{"formula": "Rb2Au2SeS", "sg": "Amm2", "xc": "r²SCAN", "unit cell volume (12 atoms) [Å³]": 379.3}